1. Sc3Bi2Sb (scandium bismuth antimonide) (No. 71): r2SCAN+rVV10 average Bader charge of Sc 1.56 e, average Bader charge of Bi -1.52 e, average Bader charge of Sb -1.64 e
2. La4Ag2GaAl intermetallic (No. 166): r²SCAN average Bader charge of La 1.25 e, average Bader charge of Ag -1.09 e, average Bader charge of Ga -1.57 e, average Bader charge of Al -1.26 e